First-principles data

At the r²SCAN level, strontium nickel copper silicide (Sr2Ni3CuSi2) (space group P3m1) shows a bandwidth of hyperbolic dispersion of 0.68 eV and an average interband dielectric loss factor ε″ over the 800–2500 nm band of 12.
According to optB88-vdW, the (11-20) face of Pt-Cu-Zn compound Pt2CuZn (space group R-3m) (d_slab = 4.1 Å) (remark: doubtful: it includes the strain energy of another functional's geometry) has a specific surface energy of 1.81 J/m².
At the HSE06 level, thallium gold sulfide (TlAuS2) (space group C2/m) shows an enthalpy of formation of -0.16 eV atom⁻¹.
At the PBEsol level, ordered In0.5Ga0.5P0.5As0.5 (space group Pmm2) ((001) biaxial strain, ε = +0.8%) (remark: doubtful: the gap is so narrow that the bands may be inverted) shows a harmonic mean of the directional hole effective masses of 0.063 m_0.